DFT results

Formula  Symmetry  Functional  Unit-cell volume [Å³]  Number of formula units Z
NbBO4  F-43m  HSE06  433.4  4